Calculated properties

| formula | space group | system | theory | remark | result |
|---|---|---|---|---|---|
| La2MgRh5B2 | P4/mbm | - | r²SCAN | - | plasma energy ħω_p 3.85 eV; √⟨v_F²⟩ 5.09 ×10⁵ m/s; λ × ρ_0 18.1 ×10⁻¹⁶ Ω m²; lowest free-carrier plasma energy 3.20 eV; maximum plasma frequency 4.90 eV; resistivity–mean free path product along the best axis 11.0 ×10⁻¹⁶ Ω m² |
| amorphous aluminum hafnium oxide (Al0.65Hf0.35O1.675) | - | - | r2SCAN+rVV10 | a learned potential made the glass | average Al Born effective charge Z* 2.91 e; average Hf Born effective charge Z* 4.69 e; average O Born effective charge Z* -2.10 e |
| GaLuO3 | Imma | in the unit cell of LuAlO3 | BLYP+D3 | - | calculated band gap 4.57 eV |
| HfPtAl | P-62c | - | HSE | - | D(E) averaged from about 0.4 eV below to about 0.4 eV above E_F 0.283 states/eV per atom |
| TmBaF5 | C2/c | - | r2SCAN shifted to the HSE06 gap | - | zero-frequency electronic refractive index 1.54; electronic part of the relative permittivity (ε_el) 2.38; real part of the complex refractive index at 589 nm 1.55; Δn(λ → ∞) 0.016; birefringence Δn at 589 nm 0.016; V-number 100 |
| Ce3CmV4O16 | C222 | - | r2SCAN+U | - | electron band mass 1.00 m0 |
| CdGdFrTe3 | Cmcm | - | r2SCAN+rVV10 | - | convex hull distance ΔE_hull 0.0 meV atom⁻¹; crystal density 6.35 g/cc; formation energy with SOC -1.270 eV atom⁻¹ |
| ThTlTe2Br | P21/m | - | r2SCAN+rVV10 | - | m*_DOS (electrons) 2.1 m0; effective density of states at the conduction band edge at 300 K 7.4e+19 cm^-3; energy difference between the first and second conduction bands 0.27 eV; effective mass of a hole (m*_h) 0.96 m0; hole density-of-states effective mass 2.0 m0; effective density of states for holes at T = 300 K 6.8e+19 cm^-3 |
| Heusler Ni2MnSb | Fm-3m | - | r²SCAN | - | G 29 GPa; Young modulus 82 GPa |
| delta-GaSe | P63mc | interstitial H | HSE | - | (1−/1+) thermodynamic transition level above the valence band edge 0.85 eV; (1−/1+) thermodynamic transition level below the conduction band edge 1.01 eV |
| single-layer InSe on a Ru (10-11) electrode | - | - | r2SCAN+rVV10 with HSE06 band edges | the sheet didn't stay whole; this method failed a lab check: a barrier's change between two contacts, against spectra | barrier height Φ_Bn 1.02 eV; barrier height Φ_Bp 1.39 eV |
| vertical MgI2/arsenene heterostructure of monolayers | - | - | HSE06 with r2SCAN's spin-orbit shift | - | calculated band gap E_g of arsenene 2.12 eV; calculated band gap E_g of MgI2 4.25 eV |
| MoCr2MnO8 | Cmmm | - | r2SCAN+U | - | Mn 3d projected DOS at the Fermi level (states/eV per Mn atom) 0.085; Cr 3d projected DOS at the Fermi level (states/eV per Cr atom) 0.58; Mo 4d projected DOS at the Fermi level (states/eV per Mo atom) 0.29; O 2p projected DOS at the Fermi level (states/eV per O atom) 0.20 |
| InSbSe3 | - | point defect Pb_In in a sheet, Pb doping level: 14.3% | r²SCAN | - | calculated widest DOS gap near the Fermi level E_F 0.894 eV; calculated HOMO-LUMO energy gap ΔE_HL 0.053 eV |
| Re4W2B3 | Ima2 | - | r2SCAN+rVV10 | - | G 185 GPa; Young modulus 479 GPa |
| TiKBr3 | P1 | - | r2SCAN+U+rVV10 | - | linear pressure coefficient of E_g 127 meV/GPa; calculated band gap volume deformation potential -2.00 eV; calculated hydrostatic deformation potential of the lowest direct gap (dE/d ln V) -1.97 eV; slope of ln(magnetic moment) vs. ln(volume) 0.14; bulk modulus 15.7 GPa |